Calculations on ZnAlON (space group Pmc21) with DFT-r2SCAN yield an electron Fröhlich coupling constant of 0.927, an E$_{b}$ (electron polaron) of 74 meV, an electron effective mass including polaronic renormalisation of 0.35 m₀, a dimensionless Fröhlich hole–phonon coupling constant of 2.31, a h⁺ polaron binding energy of 184 meV and a hole polaron effective mass of 2.4 m₀.

Calculations on SrCaMo$_{2}$O$_{8}$ (space group I$\bar{4}$m2) with DFT-r2SCAN yield an electron Fröhlich coupling constant of 3.75, an E$_{b}$ (electron polaron) of 196 meV, an electron effective mass including polaronic renormalisation of 2.9 m₀, a dimensionless Fröhlich hole–phonon coupling constant of 10.8 and a ⟨ħω_LO⟩ of 49 meV.

With DFT-r2SCAN, we obtain for Ca$_{3}$AlN$_{3}$ (space group P2$_{1}$/c) an electron Fröhlich coupling constant of 1.29, an E$_{b}$ (electron polaron) of 78 meV, an electron effective mass including polaronic renormalisation of 0.49 m₀ and a ⟨ħω_LO⟩ of 59 meV.

Calculations on HfZr2Pt4Sb4 (space group I-42m) with DFT-r2SCAN yield an electron Fröhlich coupling constant of 0.129, an E$_{b}$ (electron polaron) of 2.9 meV, an electron effective mass including polaronic renormalisation of 0.30 m₀ and a ⟨ħω_LO⟩ of 23 meV.

Calculations on NaZnMoO4(OH) (space group Pnma) with DFT-r2SCAN yield an electron Fröhlich coupling constant of 6.26 and a ⟨ħω_LO⟩ of 41 meV.

With r²SCAN+rVV10 and r²SCAN, we obtain for Mg$_{2}$In$_{2}$Se$_{5}$ (space group P$\bar{3}$m1) an electron Fröhlich coupling constant of 0.668, an E$_{b}$ (electron polaron) of 18 meV, an electron effective mass including polaronic renormalisation of 0.16 m₀ and a ⟨ħω_LO⟩ of 26 meV.

With DFT-r2SCAN, we obtain for Sr2Zr3O8 (space group C2/m) an electron Fröhlich coupling constant of 3.55, an E$_{b}$ (electron polaron) of 260 meV, an electron effective mass including polaronic renormalisation of 3.2 m₀, a dimensionless Fröhlich hole–phonon coupling constant of 4.87 and a h⁺ polaron binding energy of 366 meV.

With DFT-r2SCAN, we obtain for ekanite (Ca$_{2}$ThSi$_{8}$O$_{20}$) an electron Fröhlich coupling constant of 2.58, an E$_{b}$ (electron polaron) of 185 meV, an electron effective mass including polaronic renormalisation of 0.91 m₀ and a ⟨ħω_LO⟩ of 69 meV.